{"compound": "C", "system": "sheet, two layers, parallel, C over C", "method": "r2SCAN+rVV10", "remark": "doubtful", "interlayer binding energy of the bilayer [J m⁻²]": 0.298}